DFT results

1. CdGaSSb [No. 160]: r2SCAN+rVV10 ΔE_f -0.48 eV/atom